We ran PBEsol on rock-salt BaSe (space group Fm-3m) and found that its directionally averaged linear coefficient of thermal expansion (CTE) at 300 K is 13.88 ppm/°C, its Grüneisen constant γ at 300 K is 1.452, its C_p(300 K) is 49.82 J/(mol K) and its entropy at 298.15 K is 91.26 J/(mol K). Experimentally, BaSe (Fm-3m) has a standard entropy of 90.8 J/(mol K) (B1, 298.15 K).
When Y2Au (space group Pnma) is calculated with PBEsol, quasi-harmonic to first order, at constant pressure, with the electrons' part, if any, the constant-pressure heat capacity at 300 K calculated with PBEsol is 75.9 J/(mol K).
We ran PBEsol, harmonic, at constant volume on Al1 Cs2 F6 Rb1 (space group Fm-3m) and found that its vibrational heat capacity at 298 K from PBEsol harmonic phonon calculations is 219 J/(mol K).
When Pd3Pb (space group Pm-3m) is calculated with PBEsol, the minimum optical phonon frequency ω_min at the Γ point (imaginary modes negative) is 96.48 cm-1, the directionally averaged linear coefficient of thermal expansion (CTE) at 300 K is 13.02 ppm/°C, the Grüneisen constant γ at 300 K is 2.540, the C_p(300 K) is 100.36 J/(mol K) and the entropy at 298.15 K is 163.28 J/(mol K).